Simulation summary

Q: What does DFT-HSE06 give for Ti3Na2O7 (P21/m)?
A: The volume of the conventional unit cell (24 atoms) is 288.7 Å³.

Task: estimate the DFT-PBEsol result for NbScO4 (I-4m2).
Answer: unit cell volume 156.2 Å³ and number of atoms in the cell 12

Task: estimate the r2SCAN+U result for VO2 (I4/m).
Answer: unit cell volume 288.5 Å³ and number of atoms in the cell 24

Task: estimate the r2SCAN+D3(BJ) result for InBNP (P-6m2).
Answer: cell volume (4 atoms) 69.26 Å³

Q: What does DFT-r2SCAN give for β-AlLi (Fd-3m)?
A: The cell volume V is 255.2 Å³ and the number of formula units Z is 8.

Task: estimate the DFT-PBEsol result for MgPb2SnTe3S (Pm).
Answer: unit cell volume 237.3 Å³ and number of atoms in the cell 8

Q: What does MACE-MPA-0 (machine-learned potential) give for Zn3O2S (Imm2)?
A: The unit-cell volume is 173.3 Å³ and the number of formula units Z is 2.

Task: estimate the optB86b-vdW result for kyawthuite (BiSbO4).
Answer: unit cell volume (24 atoms) 316.6 Å³

Q: What does DFT-r2SCAN give for NbPd9Al2 (P4/mmm)?
A: The volume of the conventional unit cell (Z = 1) is 177.2 Å³.

Task: estimate the r2SCAN+SOC result for Zn3Rh4P (I4/mmm).
Answer: volume of the unit cell (16 atoms) 208.3 Å³

Task: estimate the GFN1-xTB (tight binding) result for SnSi5 (P3m1).
Answer: unit cell volume 140.4 Å³ and number of atoms in the cell 6

Q: What does DFT-PBE give for PdLi2O3 (C2/m)?
A: The unit cell volume is 223.9 Å³, the number of formula units Z is 4 and the volume per atom is 9.330 Å³.